CuPtLaGe2 (I-4m2, #119); r2SCAN; 450 nm reflectance 41 %; 550 nm reflectance 45 %; 633 nm reflectance 45 %; 650 nm reflectance 46 %
Zn3Ru6TaZr2 (Cmmm, #65); r2SCAN; wavenumber of the lowest-lying optical phonon at the Brillouin zone centre (negative if imaginary) 83.15 cm-1
ordered Ba0.5Ca0.5As (P-6m2, #187), uniaxial [1-100] strain of -2%; HSE06; wavenumber of the lowest-lying optical phonon at the Brillouin zone centre (negative if imaginary) 100.0 cm-1
Rh2Y2NaO7(100) slab (Cmc21, #36); r2SCAN; r2SCAN molecular adsorption energy of H2O -0.79 eV
CoMo (P4/mmm, #123), lattice parameters set to MoIr values; r2SCAN; calculated energy gap 0.00 eV
SC16 GaAs (Pa-3); r2SCAN; mean coefficient of linear thermal expansion at 100 K 5.0 ppm/K; mean coefficient of linear thermal expansion at 200 K 7.9 ppm/K; mean coefficient of linear thermal expansion at 300 K 8.7 ppm/K; mean coefficient of linear thermal expansion at 400 K 9.0 ppm/K; mean coefficient of linear thermal expansion at 500 K 9.2 ppm/K; mean coefficient of linear thermal expansion at 700 K 9.3 ppm/K [expt.: GaAs (zincblende, F-43m): linear thermal expansion coefficient 5.7 10⁻⁶/K]
TiCu2Ag2S4 (I-42m, #121); PBEsol; calculated energy gap 1.49 eV
Ga2Mg2SrN4 (P4/m, #83); r2SCAN; cell volume per atom 12.8 Å³ per atom
CdCON2H4Cl2 (P-1, #2), conduction electrons; r2SCAN + SOC; maximum S²σ/τ at 300 K 3.2 ×10¹⁰ W/(m K² s); maximum S²σ/τ at 600 K 8.4 ×10¹⁰ W/(m K² s); maximum S²σ/τ at 900 K 13 ×10¹⁰ W/(m K² s)
PtPdV2Ge2 (Pmc21, #26); PBEsol (remark: not the ground state); cell volume per atom 14.5 Å³ per atom
Bi4Sc5Te (I4/m, #87); r2SCAN; resistivity at 300 K with current parallel to a 24 μΩ-cm; resistivity ρc at T = 300 K 25 μΩ-cm
Sm2Ti2O5S2 (I4/mmm), Tm on Sm's site, in the growth that favours it most; r2SCAN with HSE06 band edges; defect formation energy E^f for a mid-gap Fermi level 0.05 eV
Sr2MnPdO6 (R-3); r2SCAN+U; Sr RMS displacement per axis at 298 K 0.077 Å; Mn RMS displacement per axis at 298 K 0.056 Å; Pd RMS displacement per axis at 298 K 0.050 Å; O RMS displacement per axis at 298 K 0.094 Å
Ti5Ni3 (I4/mcm); r2SCAN; real part of the dielectric function at 633 nm 0.85; absorptive part ε2 of the complex permittivity for 633 nm light 22
Tl3Y3NpSe8 (R-3m); r2SCAN+rVV10; calculated energy gap 0.70 eV
Zn4HfY (Pmmm, #47); r2SCAN; interband contribution to ε2 at 0.5 eV 72; interband contribution to ε2 at 0.75 eV 24; interband contribution to ε2 at 1 eV 18; interband contribution to ε2 at 1.25 eV 22; interband contribution to ε2 at 1.5 eV 21; interband contribution to ε2 at 2 eV 14